Simulation summary

BEEF-vdW gives a (100) slab of sodium indium gallium selenide Na2InGaSe4 (space group I-4, No. 82) (d_slab = 6.7 Å) a CBM depth below vacuum of 4.28 eV.